We ran r2SCAN on TiGe2 deposited on 6H-SiC (0001) and found that its interface energy is 1.39 J/m².
When the Li_i^0 defect in MgZn7S4Se4 [P3m1] (48-atom simulation cell, with respect to the elemental phases) is calculated with optPBE-vdW (remark: doubtful: it includes the strain energy of another functional's geometry), the formation energy is 0.82 eV.